Na3RhF7 (space group Cm, no. 8) was studied in r²SCAN, where its closest Rh–F contact distance equals 1.90 Å and its closest Na–F contact distance equals 2.11 Å. KMnNpSe3 (space group P2_1/m, no. 11) was studied in r²SCAN+rVV10, where its closest Mn–Se contact distance equals 2.46 Å, its closest Np–Se contact distance equals 2.89 Å and its closest K–Se contact distance equals 3.31 Å. Within r²SCAN, Fe6NiPt5 (space group Immm, no. 71) is found to have a closest Fe–Pt contact distance of 2.59 Å and a closest Fe–Ni contact distance of 2.63 Å. Ba3Nb6Si4O26 (space group P-62m, no. 189) was studied in r²SCAN, where its closest Si–O contact distance equals 1.60 Å, its closest Nb–O contact distance equals 1.92 Å and its closest Ba–O contact distance equals 2.88 Å. Within r²SCAN, Nb4Ga2C (space group Fd-3m, no. 227) is found to have a closest Nb–C contact distance of 2.26 Å and a closest Nb–Ga contact distance of 2.66 Å. Y4ZrRh5 (space group P4/mmm) was studied in r²SCAN, where its closest Zr–Rh contact distance equals 2.82 Å and its closest Y–Rh contact distance equals 2.93 Å. Within r²SCAN+rVV10, La3Al2I2 (space group C2/m) is found to have a d_NN(Al–Al) of 2.57 Å, a closest La–Al contact distance of 3.17 Å and a closest La–I contact distance of 3.23 Å. Within r²SCAN+rVV10, KEuS2 (space group R-3m, no. 166) is found to have a closest Eu–S contact distance of 2.82 Å and a closest K–S contact distance of 3.20 Å. Within r²SCAN, ordered Ba0.75Ca0.25 (space group P2/m, no. 10) is found to have a d_NN(Ba–Ba) of 4.10 Å and a d_NN(Ca–Ca) of 4.24 Å. TiTa2Rh9 (space group P4/mmm, no. 123) was studied in r²SCAN, where its d_NN(Rh–Rh) equals 2.71 Å, its closest Ta–Rh contact distance equals 2.71 Å and its closest Ti–Rh contact distance equals 2.71 Å. Within r²SCAN+rVV10, Ba6PtSb2 (space group P-62m, no. 189) is found to have a closest Ba–Pt contact distance of 3.30 Å and a closest Ba–Sb contact distance of 3.51 Å. Within r²SCAN, Sr3Ca4 (space group Immm, no. 71) is found to have a closest Sr–Ca contact distance of 4.01 Å. Tl2MnF4 (space group I4/mmm, no. 139) was studied in r²SCAN+U, where its closest Mn–F contact distance equals 2.11 Å and its closest Tl–F contact distance equals 2.74 Å. CaPuBr6 (space group R-3, no. 148) was studied in r²SCAN+rVV10, where its closest Pu–Br contact distance equals 2.76 Å and its closest Ca–Br contact distance equals 2.89 Å. Within r²SCAN, SrMgZn4 (space group F-43m) is found to have a d_NN(Zn–Zn) of 2.73 Å, a closest Mg–Zn contact distance of 3.21 Å and a closest Sr–Zn contact distance of 3.21 Å. BaCd(SeO3)2 (space group Pnma, no. 62) was studied in r²SCAN, where its closest Se–O contact distance equals 1.66 Å, its closest Cd–O contact distance equals 2.26 Å and its closest Ba–O contact distance equals 2.76 Å. Within r²SCAN, Ba2Pd4GaAs3 (space group P-4m2, no. 115) is found to have a closest Pd–As contact distance of 2.58 Å, a closest Pd–Ga contact distance of 2.58 Å and a closest Ba–Pd contact distance of 3.42 Å. AgPtO3 (space group Fd-3m, no. 227) was studied in r²SCAN, where its closest Pt–O contact distance equals 1.97 Å and its closest Ag–O contact distance equals 2.42 Å. Ca3Pd2Si4 (space group C2/m, no. 12) was studied in r²SCAN, where its closest Pd–Si contact distance equals 2.43 Å and its closest Ca–Si contact distance equals 3.00 Å. Eu3Ag2 (space group P4/mbm) was studied in r²SCAN, where its d_NN(Ag–Ag) equals 2.92 Å and its closest Eu–Ag contact distance equals 3.28 Å. Within r²SCAN+U, Li2Cu2IrO6 (space group C2/m) is found to have a closest Ir–O contact distance of 1.92 Å, a closest Cu–O contact distance of 1.95 Å and a closest Li–O contact distance of 2.06 Å. Within r²SCAN, lanthanum fluorosulfide (space group P-6m2, no. 187) is found to have a closest La–F contact distance of 2.39 Å and a closest La–S contact distance of 3.13 Å. BaCaRu2Ge2 (space group P4mm, no. 99) was studied in r²SCAN, where its closest Ru–Ge contact distance equals 2.47 Å, its closest Ca–Ru contact distance equals 2.98 Å and its closest Ba–Ru contact distance equals 3.33 Å. Within r²SCAN, Co3Si (space group P6_3/mmc, no. 194) is found to have a d_NN(Co–Co) of 2.42 Å and a closest Co–Si contact distance of 2.46 Å.